r2SCAN+rVV10 predicts that PbPuCl6 (R-3) has an electron effective mass of 31.00 m_e.

HSE06+D3(BJ) gives monoclinic ScTeBr (C2/m, #12) an electron effective mass of 0.91 m_e.

GGA-PBEsol gives Tl5Cl2Br3 (C2/m) (remark: doubtful) an electron effective mass of 0.30 m_e.

r2SCAN+rVV10 predicts that P2N6H10S (P21/c) has an electron effective mass of 0.48 m_e.

rVV10 predicts that monoclinic C₅H₅NO₃S (P2₁/c, #14) (under 6 GPa pressure) has an electron effective mass of 1.66 m_e.

r²SCAN predicts that tetragonal CaAg₂SnSe₄ (I-4, #82) has an electron effective mass of 0.17 m_e.

r²SCAN gives orthorhombic Li₂TlCuCl₄ (Cmcm, #63) an electron effective mass of 0.90 m_e.

HSE06 predicts that KBa2O6At (R-3) has an electron effective mass of 0.73 m_e.

r²SCAN gives triclinic ZnGa₃ON₃ (P1, #1) an electron effective mass of 0.19 m_e.

GGA-PBEsol predicts that trigonal KIrTe₂ (P-3m1, #164) has an electron effective mass of 0.27 m_e.

r2SCAN+rVV10 gives orthorhombic Cs₂KInAs₂ (Ibam, #72) an electron effective mass of 0.19 m_e.

r²SCAN predicts that monoclinic CaMgGe₂O₆ (C2/c, #15) has an electron effective mass of 0.41 m_e.

HSE06 with spin-orbit coupling where it matters, over all directions gives cubic bismuth pyrotitanate (Fd-3m, #227) an electron effective mass of 1.19 m_e.

SCAN+rVV10 predicts that orthorhombic ordered Sr₀.₇₅Ca₀.₂₅Se (Cmmm, #65) (remark: doubtful) has an electron effective mass of 0.39 m_e.

r2SCAN+rVV10 predicts that tetragonal uranium oxytribromide (P4₂/mnm, #136) has an electron effective mass of 33.00 m_e.

rVV10 gives monoclinic C₆HCl₂N₃O₆ (C2, #5) (under 1.5 GPa pressure) (remark: doubtful) an electron effective mass of 4.86 m_e.

r2SCAN+rVV10 predicts that triclinic InSnICl₂ (P1, #1) has an electron effective mass of 0.57 m_e.

r2SCAN+U gives tetragonal Li₂TlCoO₄ (I-42m, #121) an electron effective mass of 0.35 m_e.

r2SCAN+rVV10 gives rhombohedral TlSrTeI (R3m, #160) an electron effective mass of 1.40 m_e.

r²SCAN predicts that rhombohedral Ca₂YBiO₆ (R-3, #148) has an electron effective mass of 0.66 m_e.

r²SCAN predicts that tetragonal CdGa₂SnAs₄ (I-42m, #121) (remark: doubtful: the gap is so narrow that the bands may be inverted) has an electron effective mass of 0.02 m_e.

HSE06 gives rhombohedral Co₄P₄SeS₃ (R3, #146) an electron effective mass of 1.90 m_e.

r²SCAN gives orthorhombic Pr₃TaO₇ (Cmcm, #63) an electron effective mass of 2.70 m_e.

r2SCAN+rVV10 gives C7H6N2O2S (Pna21) an electron effective mass of 2.40 m_e.